Calculated properties

crystal  space group  theory  remark  result
BaSr$_3$  Pm$\bar{3}$m, cubic  DFT-r2SCAN  -  conventional cell volume 237.1 Å³; number of formula units Z 1
CdAl$_2$O$_4$  R3m, rhombohedral  DFT-r2SCAN  -  unit cell volume (hexagonal axes, Z = 6) 454.4 Å³; volume per atom 10.82 Å³
SrNb$_2$F$_{11}$  Ibam, orthorhombic  DFT-r2SCAN  -  unit-cell volume (Z = 4) 860.2 Å³
HfSiO$_4$  F$\bar{4}$3m, cubic  MACE-MPA-0 (machine-learned potential)  -  cell volume V (Z = 4) 561.5 Å³
fluorite-type SrCl$_2$  Fm$\bar{3}$m, cubic  DFT-PBEsol  -  conventional cell volume 329.4 Å³; number of formula units Z 4
RbNaPb$_2$Cl$_6$  P4/mmm, tetragonal  MACE-MPA-0 (machine-learned potential)  -  unit cell volume 368.3 Å³; number of formula units Z 1
RbVBr$_3$  P6$_3$/mmc, hexagonal  DFT-r2SCAN  -  volume of the unit cell 310.4 Å³; number of atoms in the cell 10
Fe$_3$Co  Cmmm, orthorhombic  DFT-r2SCAN  -  cell volume V 183.5 Å³; number of atoms in the cell 16; volume per atom 11.47 Å³
LiAlSe2  I-42d  r2SCAN+rVV10  -  unit cell volume 365.9 Å³; number of formula units Z 4; volume per atom 22.87 Å³
WCo$_2$Al  P4/mmm, tetragonal  DFT-r2SCAN  -  volume of the unit cell 47.98 Å³; number of formula units Z 1; volume per atom 12.00 Å³
C$_5$H$_2$N$_3$Cl  P1, triclinic  r2SCAN+D4  -  unit-cell volume 142.1 Å³; number of formula units Z 1
Rb2Zn2O3  P21/c  DFT-HSE06  -  unit cell volume (Z = 2) 223.4 Å³
Pt$_5$Zn$_4$Al  P4/mmm, tetragonal  DFT-r2SCAN  -  volume of the conventional unit cell (Z = 1) 141.9 Å³
CsCl-type SiRu  -  DFT-PBE  -  unit-cell volume 25.43 Å³; number of atoms in the cell 2
beta-cristobalite SiO$_2$  I$\bar{4}$2d, tetragonal  rigid-ion Morse (force field)  doubtful  volume of the conventional unit cell (12 atoms) 204.1 Å³
Pd2CuSn  P4/mmm  HSEsol  -  unit-cell volume (Z = 1) 59.74 Å³
IrPd$_2$NiSi$_4$  Pm, monoclinic  DFT-PBEsol  -  conventional cell volume (16 atoms) 221.2 Å³; volume per atom 13.82 Å³
rock salt TiC  Fm$\bar{3}$m, cubic  RPBE  -  conventional cell volume 82.55 Å³; number of formula units Z 4
YCu  P6$_3$/mmc, hexagonal  DFT-r2SCAN  -  unit cell volume 89.91 Å³; number of atoms in the cell 4
K$_2$Cu$_2$ThS$_4$  C2/m, monoclinic  DFT-r2SCAN  -  unit cell volume 416.9 Å³; number of atoms in the cell 18
MgCdZn$_3$O$_5$  Imm2, orthorhombic  DFT (LDA)  -  unit cell volume (20 atoms) 243.9 Å³; volume per atom 12.20 Å³
BaSr$_2$Nb$_4$O$_8$Te  P2$_1$/m, monoclinic  DFT-PBEsol  -  volume of the unit cell 503.0 Å³; number of formula units Z 2
AgSn$_2$InTe$_4$  Cmmm, orthorhombic  PET-OMAD-S (machine-learned potential)  -  volume of the conventional unit cell (16 atoms) 453.1 Å³
FeNiGeSi  P2$_1$, monoclinic  SevenNet-0 (machine-learned potential)  -  volume of the unit cell 95.45 Å³; number of formula units Z 2